Simulation summary

1. ZnCd2Hg2Te5 (#119): r2SCAN unit cell volume (20 atoms) 678.8 Å³
2. Zn2TiGe (#12): r2SCAN unit cell volume (Z = 2) 117.6 Å³
3. Pd (#225): PBE cell volume V (4 atoms) 61.80 Å³
4. Pd7Te (#225): PET-MAD-S 1.6 (machine-learned potential) cell volume (32 atoms) 501.7 Å³